DFT results

DFT-r2SCAN predicts that Li3PmBi2 (space group P-3m1) has a formation energy of -0.8 eV per atom.

DFT-r2SCAN predicts that WFe2Be (space group Fm-3m) has an absorption of a small sphere in water (400 to 700 nm) of 8.8 μm²/μm³ and an absorption of a small sphere in water (700 to 1350 nm) of 4.0 μm²/μm³.